Calculated properties

formula, space group, theory, remark, result
Mg2Cd2S3Se, No. 35, r2SCAN, -, cell volume (16 atoms) 396.6 Å³
HfCrB4, Cmmm, PBE, -, cell volume (24 atoms) 214.1 Å³
BiSbSeTe2, P2/m, rev-vdW-DF2, -, cell volume 321.6 Å³; number of formula units Z 2; volume per atom 32.16 Å³
Mg2CdZnS4, No. 121, PET-MAD-S 1.6 (machine-learned potential), -, cell volume (16 atoms) 359.2 Å³
Ti2NbGe6, C222, PET-OMat-S (machine-learned potential), -, cell volume 293.0 Å³; number of atoms in the cell 18
ReSTe, No. 164, PBE+D3(BJ), -, cell volume 119.7 Å³; number of atoms in the cell 6
Tm12Fe2Pb3, No. 139, PBE, -, cell volume 910.2 Å³; number of atoms in the cell 34
1T-PtSe2, No. 164, HSE06+D3(BJ), doubtful: it relaxed to a cell whose proportions differ from the given one's by over 8%, cell volume 57.23 Å³; number of atoms in the cell 3; volume per atom 19.08 Å³
Ge2TeSe4S2, No. 5, LDA, -, cell volume 402.9 Å³; number of atoms in the cell 18; volume per atom 22.38 Å³
PdPtTeO6, No. 163, r2SCAN, -, cell volume 214.7 Å³; number of atoms in the cell 18; volume per atom 11.93 Å³
GaB3N2As2, P3m1, GFN1-xTB (tight binding), -, cell volume (Z = 1) 90.22 Å³
Ta5Co, No. 123, MACE-MPA-0 (machine-learned potential), -, cell volume (Z = 1) 101.4 Å³
MnFe4Ni11, No. 8, SevenNet-0 (machine-learned potential), -, cell volume (Z = 2) 354.8 Å³
Rb2CuCl3, No. 139, MACE-MPA-0 (machine-learned potential), -, cell volume 383.0 Å³; number of atoms in the cell 12
Co3NiAl4, No. 146, PBE, -, cell volume (hexagonal axes) 292.5 Å³; number of formula units Z 3
Cs2BaZnBi2, Pmc21, r2SCAN+rVV10, -, cell volume 496.7 Å³; number of formula units Z 2
Sc4O3Se3, P2/m, PBE, -, cell volume 192.5 Å³; number of formula units Z 1; volume per atom 19.25 Å³
Al4P2SbAs, No. 6, GFN1-xTB (tight binding), -, cell volume 177.5 Å³; number of formula units Z 1
ZnUF6, No. 12, r2SCAN+U, -, cell volume 276.8 Å³; number of atoms in the cell 16; volume per atom 17.30 Å³
CsMg4PAs2, No. 123, r2SCAN, -, cell volume 210.3 Å³; number of formula units Z 1
KAlSn, No. 187, r2SCAN, -, cell volume (Z = 1) 102.1 Å³
Ag2CdGeSe2Te2, No. 42, PBEsol, -, cell volume 908.0 Å³; number of formula units Z 4
BaCdBiAs, No. 139, r2SCAN+rVV10, -, cell volume 481.4 Å³; number of atoms in the cell 16
ZrNbRu2Si2, No. 6, SCAN, -, cell volume 272.3 Å³; number of formula units Z 3; volume per atom 15.13 Å³
MgNiRh2B, No. 123, r2SCAN, -, cell volume 63.65 Å³; number of atoms in the cell 5; volume per atom 12.73 Å³
Zr4PdZn, No. 123, SOGGA, -, cell volume 116.2 Å³; number of formula units Z 1
Ca2CuGa6, P-3m1, r2SCAN, -, cell volume 168.9 Å³; number of formula units Z 1
Sn7Ge7Si2, P3m1, SevenNet-l3i5 (machine-learned potential), -, cell volume 453.0 Å³; number of formula units Z 1
SnMoSe3Te, No. 6, rev-vdW-DF2, -, cell volume 148.3 Å³; number of atoms in the cell 6
AgAu4Sn, No. 216, r2SCAN, -, cell volume (24 atoms) 475.1 Å³
Ga, No. 63, HSE06, -, cell volume 74.33 Å³; number of atoms in the cell 4
Sc2NAs, No. 166, PET-OMat-S (machine-learned potential), -, cell volume (hexagonal axes) 185.6 Å³; number of atoms in the cell 12